Ge₃Se (Cmcm)
functional: r²SCAN+rVV10
cell volume V (Z = 4): 323.8 Å³

AgB₂S₆Sr₂ (C2/m)
functional: TM
volume of the conventional unit cell (Z = 2): 461.1 Å³

Y2(CN2)3 (R-3c)
functional: r2SCAN
cell volume (hexagonal axes, Z = 6): 1072 Å³
volume per atom: 16.24 Å³

C₁₂H₁₃Cl₃N₄O (P1̄)
functional: r²SCAN+rVV10
unit cell volume: 696.3 Å³
number of atoms in the cell: 66

CCdSc₃ (Pm3̄m)
functional: r2SCAN
unit cell volume: 94.34 Å³
number of atoms in the cell: 5
volume per atom: 18.87 Å³

YAl (Cmcm)
functional: HSE06
remark: doubtful: it relaxed to a cell whose proportions differ from the given one's by over 8%
cell volume V (Z = 4): 199.6 Å³

AgF₁₀LiTe₂ (C2)
functional: r²SCAN+D4
volume of the unit cell (Z = 2): 420.3 Å³

CoPt₅ (P4/mmm)
functional: r2SCAN
remark: doubtful
unit cell volume (Z = 1): 88.26 Å³

O₃Sn₂Zn (C2/m)
functional: PBEsol
cell volume V: 384.2 Å³
number of atoms in the cell: 24

RuSiY (P4/nmm)
functional: PET-OMat-S (machine-learned potential)
cell volume (6 atoms): 116.1 Å³
volume per atom: 19.35 Å³

spinel LiO₄Ti₂ (Fd3̄m)
functional: GFN1-xTB (tight binding)
cell volume: 449.7 Å³
number of atoms in the cell: 56

MgPb₂SSe₂ (P3m1)
functional: TPSS
cell volume V: 153.0 Å³
number of atoms in the cell: 6

KLaO₆Ru₂ (Amm2)
functional: PBEsol
unit cell volume: 240.0 Å³
number of formula units Z: 2
volume per atom: 12.00 Å³

In₄NbRh₆Ti (Cmmm)
functional: PBEsol
remark: doubtful: it relaxed to a cell whose proportions differ from the given one's by over 8%
unit cell volume: 382.9 Å³
number of atoms in the cell: 24
volume per atom: 15.95 Å³

Cl₆ThTl₂ (I4/mmm)
functional: r²SCAN+rVV10
unit-cell volume: 1222 Å³
number of atoms in the cell: 36

F₆PbW (R3̄)
functional: SevenNet-0 (machine-learned potential)
unit cell volume (hexagonal axes, 24 atoms): 452.4 Å³
volume per atom: 18.85 Å³

B₄Nb₃Re₂Ti (Cmcm)
functional: r2SCAN
unit cell volume: 471.6 Å³
number of formula units Z: 4

Ti6ZnAl (Fm-3m)
functional: r2SCAN
volume of the conventional unit cell (Z = 4): 524.5 Å³

CuMn (P4/mmm)
functional: r2SCAN
unit cell volume: 26.64 Å³
number of atoms in the cell: 2
volume per atom: 13.32 Å³

Mn3Fe2Co (Cmm2)
functional: MEAM (force field)
volume of the unit cell: 142.0 Å³
number of atoms in the cell: 12
volume per atom: 11.84 Å³

AlInZr₄ (Amm2)
functional: HSE06
unit cell volume: 256.8 Å³
number of formula units Z: 2

BaLaO₆Zr₂ (P4/mmm)
functional: optPBE-vdW
volume of the unit cell: 149.0 Å³
number of atoms in the cell: 10

magnesium indium telluride (MgIn₂Te₄) (I4̄)
functional: r2SCAN
cell volume: 506.5 Å³
number of atoms in the cell: 14

Ca₂O₃Zn (Immm)
functional: r²SCAN0
volume of the unit cell: 152.3 Å³
number of formula units Z: 2